Computed values

Q: What does r²SCAN give for Cu3O5Sr2 in Cmmm, no. 65?
A: The M_tot per f.u. is 0.00 μ_B.

Q: What does revPBE give for alpha-sodium iridate (remark: in its own antiferromagnetic order)?
A: The M_tot per f.u. is 0.00 μ_B.

Q: What does r2SCAN+U give for F5Li5Ni2O2 in I4/mmm, no. 139?
A: The M_tot per f.u. is 0.00 μ_B.

Q: What does r²SCAN give for Cu3GaS4 in P-43m?
A: The M_tot per f.u. is 0.00 μ_B.

Q: What does LDA give for Mo4S4Se6V in P3m1, no. 156?
A: The M_tot per f.u. is 0.00 μ_B.

Task: estimate the r2SCAN+rVV10 result for Al4GaP5 in R3m, no. 160.
Answer: M_tot per f.u. 0.00 μ_B

Task: estimate the r²SCAN result for GaSb3Ti5 in P6_3/mcm, no. 193.
Answer: M_tot per f.u. 0.00 μ_B

Q: What does r²SCAN give for Hf2Ti3Sn5O15 in Pmm2?
A: The M_tot per f.u. is 0.00 μ_B.

Q: What does r2SCAN+D4 give for SbSe3Y in Pnma, no. 62?
A: The M_tot per f.u. is 0.00 μ_B.

Q: What does HSE06 give for MgO2Zn in R-3m, no. 166?
A: The M_tot per f.u. is 0.00 μ_B.

Q: What does r²SCAN give for Cs2Li2O4Si in P-1, no. 2?
A: The M_tot per f.u. is 0.00 μ_B.

Q: What does r²SCAN give for Y2CuGe4O12 in P-1 (remark: the magnetic order is undecided)?
A: The M_tot per f.u. is 1.00 μ_B.

Task: estimate the r²SCAN result for BeCuP in P4/nmm, no. 129.
Answer: M_tot per f.u. 0.00 μ_B

Task: estimate the LAK result for CrN6NbTi4 in P-3m1, no. 164 (remark: another spin order may be lower).
Answer: M_tot per f.u. 2.28 μ_B

Task: estimate the r2SCAN+rVV10 result for Co5Ni4Pt in P3m1, no. 156 (remark: another spin order may be lower).
Answer: M_tot per f.u. 12.47 μ_B

Q: What does r²SCAN give for Fe8Si in I4/mmm, no. 139?
A: The M_tot per f.u. is 18.92 μ_B.